According to r²SCAN, SrCoNiAs2 (I-4m2, tetragonal) has a width of the hyperbolic region of 0.00 eV and a mean ε2 over 800–2500 nm (interband only, no Drude term) of 22.

At the r²SCAN level, CaTa6C3S6 (C2/m) shows a width of the hyperbolic region of 1.35 eV and a mean ε2 over 800–2500 nm (interband only, no Drude term) of 7.4.

At the r²SCAN level, ScMgNb (P4/nmm, tetragonal) shows a width of the hyperbolic region of 0.00 eV and a mean ε2 over 800–2500 nm (interband only, no Drude term) of 50.

According to r²SCAN, YRh12B6 (R-3m) has a width of the hyperbolic region of 0.00 eV and a mean ε2 over 800–2500 nm (interband only, no Drude term) of 45.

At the r²SCAN level, Sc5Pd2Bi (I4/mcm, tetragonal) shows a width of the hyperbolic region of 0.00 eV and a mean ε2 over 800–2500 nm (interband only, no Drude term) of 39.

At the r²SCAN level, Y6Rh5Pt (Cmmm, orthorhombic) shows a width of the hyperbolic region of 0.00 eV and a mean ε2 over 800–2500 nm (interband only, no Drude term) of 34.

According to r²SCAN, SrYAu2Ga4 (Amm2, orthorhombic) has a width of the hyperbolic region of 0.00 eV and a mean ε2 over 800–2500 nm (interband only, no Drude term) of 36.

According to r2SCAN+rVV10, Ac2Rh2I (P-6m2, hexagonal) has a width of the hyperbolic region of 0.09 eV and a mean ε2 over 800–2500 nm (interband only, no Drude term) of 15.

At the r²SCAN level, Ca3Mg5 (Cmmm, orthorhombic) shows a width of the hyperbolic region of 0.00 eV and a mean ε2 over 800–2500 nm (interband only, no Drude term) of 24.

At the r²SCAN level, Sr2Ag2In (C2/c) shows a width of the hyperbolic region of 0.00 eV and a mean ε2 over 800–2500 nm (interband only, no Drude term) of 40.

According to r²SCAN, Pt7Zn3 (C2/m, monoclinic) has a width of the hyperbolic region of 0.00 eV and a mean ε2 over 800–2500 nm (interband only, no Drude term) of 57.

At the r²SCAN level, YSc5Rh6 (Cmmm, orthorhombic) shows a width of the hyperbolic region of 0.00 eV and a mean ε2 over 800–2500 nm (interband only, no Drude term) of 39.